{"compound": "Lu2ZnO4", "space_group": "C2/m, #12", "method": "DFT (r2SCAN)", "B/G ratio": 2.15, "longitudinal elastic wave velocity (vl) [km/s]": 5.11, "transverse elastic wave velocity vt [km/s]": 2.73, "vm [km/s]": 3.05, "Debye temp. [K]": 384, "κph,min [W/mK]": 1.0}
{"compound": "tetragonal SiS2", "space_group": "I-42d, #122", "system": "F incorporated on the S sublattice", "method": "DD-RSH-CAM", "(−3/−2) triple acceptor level above the valence band [eV]": 4.89, "(−3/−2) triple acceptor level below the conduction band [eV]": 0.01}
{"compound": "PtO2", "space_group": "Pa-3, #205", "method": "DFT (r2SCAN)", "closest Pt–O contact distance [Å]": 2.01}
{"compound": "MnFe(PO4)2", "space_group": "Pmn2_1, #31", "method": "r2SCAN+U", "mean Bader effective charge QB of Mn [e]": 1.94, "mean Bader effective charge QB of Fe [e]": 2.03, "mean Bader effective charge QB of P [e]": 3.88, "mean Bader effective charge QB of O [e]": -1.47}
{"compound": "FeCo5Ga2", "space_group": "I4/mmm, #139", "method": "DFT (r2SCAN)", "maximum atomic magnetic moment μ_max [Bohr magnetons]": 3.04, "magnetic polarization J [T]": 1.37, "modulus of the electron spin polarization P(EF) [%]": 17, "E(lowest non-FM order) − E(FM) [meV per magnetic atom]": 22}
{"compound": "non-crystalline Ge38Se38.4Te23.6", "method": "r2SCAN+D3", "remark": "a learned potential made the glass", "theoretical band gap (tail states excluded) [eV]": 1.227}
{"compound": "KYRuH6", "space_group": "F-43m", "method": "r2SCAN with spin–orbit coupling", "spin-orbit split-off energy [eV]": 0.13, "valence-band spin splitting [meV]": 0.00, "conduction-electron spin splitting [meV]": 0.00, "linear spin-splitting coefficient of the conduction band [eV Å]": 0.08}
{"compound": "LiRaVF6", "space_group": "C2", "method": "r2SCAN+U", "average volume per atom [Å³ per atom]": 15.4}
{"compound": "BaSrAgZn", "space_group": "F-43m, #216", "method": "DFT (r2SCAN)", "electronic density of states at the Fermi level N(EF) [per eV per atom]": 0.90}
{"compound": "RbK2PtO2", "space_group": "Pnnm", "method": "r2SCAN shifted to the HSE06 gap", "theoretical optical absorption onset relative to Eg [eV]": 0.04, "direct optical absorption onset E_onset at 10 μm⁻¹ [eV]": 4.18, "α_dir(589 nm) [per μm]": 0.00, "ideal solar cell efficiency for a 0.5 μm thick absorber with direct absorption only [%]": 9.1}
{"compound": "LaIn", "space_group": "Pmma, #51", "method": "DFT (r2SCAN)", "imaginary part of the dielectric constant due to interband transitions at 3 eV": 11, "imaginary part of the dielectric constant due to interband transitions at 5 eV": 6.9}
{"compound": "CaAg2", "space_group": "P6/mmm, #191", "method": "DFT (r2SCAN)", "Ca 3d partial density of states at the Fermi level per eV per Ca atom": 0.33, "Ag 4d partial density of states at the Fermi level per eV per Ag atom": 0.025}
{"compound": "CaNiSi", "space_group": "Pnma, #62", "method": "DFT (r2SCAN)", "volumetric mass density [g cm⁻³]": 4.15, "formation energy ΔEcp relative to the most competing phases [meV per atom]": 83, "cohesive energy per atom [eV/atom]": 4.31, "density of states at the Fermi level [per eV per atom]": 0.58}
{"compound": "1T-VS2", "space_group": "P-3m1, #164", "system": "+2.25% shear strain between [11-20] and [0001]", "method": "r2SCAN+D3(BJ)", "minimum optical phonon frequency ω_min at the Γ point (imaginary modes negative) [1/cm]": 137.1}
{"compound": "Mn2TaAl", "space_group": "Fm-3m, #225", "system": "double counting: fixed, bands: r2scan, kelvin: 600", "method": "r2SCAN+DMFT at 600 K with a fixed double counting", "share of the density of states projected onto magnetic ions at the poorer gap edge in dynamical mean-field theory (0 if there is no gap or a wide band sets it) [%]": 0.00}
{"compound": "TiS2", "space_group": "P6_3mc, #186", "experiment": "TiS2 (P-3m1): electronic permittivity 13.7 (in the basal plane, infrared reflectivity), refractive index 3.7", "method": "hybrid DFT (HSE06)", "high-frequency dielectric constant": 11.4, "n": 3.38, "birefringence Δn": 1.458, "reflectance in the transparent region below the gap": 0.295, "optical polarizability [Å³ per formula unit]": 10.9}